compound; space group; method; ΔE_f [eV atom⁻¹]
TaTiMo10; P-1; DFT (PBEsol); -0.11
Ba4C4BrCl; C2; vdW-DF-cx; -0.93
RaRhCuH6; Pmmn; r2SCAN meta-GGA; -0.34
ScW2Al4; I4/mmm; r2SCAN meta-GGA; -0.30